DFT results

Task: estimate the DFT (PBEsol) result for In2Al5P7 (R3m).
Answer: K_0 80 GPa

Task: estimate the DFT (r2SCAN) result for Ca2LaRuO6 (P21/c).
Answer: K_0 133 GPa

In experiments on YVO4 (I41/amd), the bulk modulus is 138 GPa.
Q: What does DFT (r2SCAN) give for YVO4 (P21/c)?
A: The K_0 is 118 GPa.

Task: estimate the DFT (r2SCAN) result for FeCo3 (Pm-3m).
Answer: K_0 202 GPa